First-principles data

La4FeZn3 in P4/mmm, No. 123 | r2SCAN with spin–orbit coupling | spin magnetisation 0.13 T
AcMo(BO3)2 in R-3, No. 148 | r2SCAN with spin–orbit coupling | spin magnetisation 0.28 T
CrNi12Zn3 in P4/mmm, No. 123 | r2SCAN with spin–orbit coupling | spin magnetisation 0.16 T
FeB in I4_1/amd, No. 141 | r2SCAN with spin–orbit coupling | spin magnetisation 1.53 T; vs measured: FeB (FeB type, Pnma): saturation moment per atom = 0.56 μB (bulk magnetic measurements)